{"compound": "ordered Ba0.8Ca0.2Te", "system": "film with its surfaces parallel to the (11-20) planes, ~10 Å slab cut parallel to {110} of the cubic parent structure, with Sr occupying the outermost Ba sites", "method": "HISS", "computed E_gap [eV]": 2.57}
{"compound": "B-Nb2O5", "system": "phosphorus on the niobium site (P_Nb)", "method": "DD-RSH-CAM", "transition level (+4/+2) above Ev [eV]": 2.02, "transition level (+4/+2) below Ec [eV]": 2.88, "transition level (+2/0) above Ev [eV]": 2.29, "transition level (+2/0) below Ec [eV]": 2.61, "transition level (0/-2) above Ev [eV]": 4.63, "transition level (0/-2) below Ec [eV]": 0.28}
{"compound": "ZrCu3LiTe4", "space_group": "P-43m, cubic", "system": "strained +1.2% in shear between [001] and [110]", "method": "PBEsol", "median energy of optical transitions [eV]": 3.676, "strain energy Es [meV per atom]": 0.164, "shear stress σs [GPa]": 0.172}
{"compound": "Ti8C3N4", "space_group": "I4/mmm, tetragonal", "system": "Cu at infinite dilution", "method": "r2SCAN", "ΔV_rel(Cu) [Å³]": 9.3}
{"compound": "Au2CdSnS3Te", "space_group": "Cm", "method": "HSE06", "remark": "doubtful: it includes the strain energy of another functional's geometry", "formation energy per atom [eV atom⁻¹]": -0.24}
{"compound": "ZnY2Se", "space_group": "Cmcm, orthorhombic", "method": "r2SCAN", "density of states at the Fermi level [per eV per atom]": 0.64}
{"compound": "PtMoNb6", "space_group": "Pm-3, cubic", "method": "r2SCAN", "CIELAB lightness L*": 85, "colour parameter a*": 1, "b* value": 4, "chroma C*": 4}
{"compound": "double perovskite WCaSr2O6", "space_group": "P21/c, monoclinic", "system": "strontium antisite on the calcium site (Sr_Ca)", "method": "DD-RSH-CAM", "donor level (+1/0) above Ev [eV]": 1.94, "donor level (+1/0) below Ec [eV]": 4.06}